DFT results

vdW-DF3-opt2 run on TiNb5Mo6 (001) (space group #71), 13.5 Å thick (remark: doubtful: it includes the strain energy of another functional's geometry) finished: E_surf = 2.8 J/m²
r2SCAN with HSE06 band edges run on SrGa2Ge2O8 (space group #14), Li substitutional on Sr finished: (0/-) defect level above the top of the valence band = 1.61 eV, (0/-) defect level below the bottom of the conduction band = 3.53 eV